Calculated properties

crystal	symmetry	system	functional	result
TiOF₂	C222₁	at 600 K	r²SCAN+rVV10	median vg of heat-carrying phonons along the κ_max direction 3.1 km s⁻¹; median lifetime of heat-carrying phonons along the direction of highest thermal conductivity 1.5 ps
YAuIn2	Cmcm	-	DFT-r2SCAN	average QTAIM charge of Y 1.64 e; average QTAIM charge of Au -1.44 e; average QTAIM charge of In -0.10 e